Computed values

zinc-blende BP (F-43m), P vacancy | r²SCAN with HSE06 band edges (remark: further charges may be stable) | ZPL of the conduction-band-to-defect transition (initial charge state +1) 0.99 eV | dFC (electron capture, initial charge state +1) 0.08 eV | vertical emission energy for radiative electron capture by the +1 state 0.91 eV | free-to-bound emission linewidth at 300 K (electron capture in charge state +1) 0.15 eV
C14H8Br2F2O2 (P21/c) | r²SCAN+rVV10 | hull distance 342 meV/atom | cohesive energy per atom 5.09 eV/atom | mass density 2.11 g/cm³
orthorhombic BaY₂S₄ (100) surface (No. 62) | r²SCAN+rVV10 | surface ionization potential (IP) 4.77 eV
Ca2BiH (P4/nmm) | r²SCAN shifted to the HSE06 gap | computed energy difference ΔE (absorption onset minus band gap) 1.10 eV | energy at which direct absorption first reaches 10 per micrometre 2.46 eV | direct absorption coefficient at 589 nm 5.0 per μm | theoretical maximum power conversion efficiency of a 0.5 μm thick solar cell from direct absorption 8.3 %
orthorhombic K₂TlPO₄ (No. 44), (001)-plane biaxial strain: +1.5%, cell clamped out of plane | HLE17 | me* 1.07 m_0
monoclinic Rb₅Li₆B₁₁O₂₂ (No. 5), r2SCAN-optimized structure | HSE06 with spin-orbit coupling | computed direct band gap 6.25 eV
rhombohedral La₃Y₅S₈ (No. 166) | r2SCAN | average atomic basin volume of lanthanum from Bader analysis 22.4 Å^3 | average atomic basin volume of yttrium from Bader analysis 15.6 Å^3 | average atomic basin volume of sulfur from Bader analysis 27.3 Å^3
Ca3Al2N4 (P21/c), (100) surface, ending in Ca over N, from the bulk band edges | HSE06 | surface ionization potential (IP) 4.15 eV
rhombohedral SrMg₂Cu₂Ge₂ (No. 166) | r2SCAN | ωp (E ∥ a) 4.0 eV | ωp (E ∥ c) 2.8 eV
orthorhombic Cu₂ZnSiS₄ (No. 31), uniaxial strain ε = +4.5% along [010] | HSE06 | computed minimum direct band gap 2.744 eV [lab value: unstrained Cu2ZnSiS4 (wurtz-stannite, Pmn21): smallest direct gap = 3.48 eV (single crystal, E parallel to c, extrapolated to 0 K, piezoreflectance)]
cubic Nb₃CrRu₄ (No. 229) | PBEsol+DMFT | computed band-gap energy 0.00 eV
Mg2HgZnS4 (R3m), R3m order with 40% unlike pairs | HSE06 | a-axis length 4.007 Å | unit cell dimension c 39.28 Å | mass density 4.038 g/cm³ | average nearest-neighbor distance 2.428 Å